Simulation summary

BaSrZr2O6 [Pmm2] | PET-OMat-S (machine-learned potential) | volume of the unit cell (10 atoms) 148.8 Å³
orthorhombic IrSbTe [Pca2₁] | DFT-r2SCAN | unit cell volume 268.1 Å³ | number of atoms in the cell 12
tetragonal WCo₂Ni [I4/mmm] | DFT-r2SCAN | unit cell volume 93.44 Å³ | number of atoms in the cell 8 | volume per atom 11.68 Å³
trigonal Tb₂NCl₂ [P3̄m1] | vdW-DF3-opt2 | conventional cell volume 102.0 Å³ | number of formula units Z 1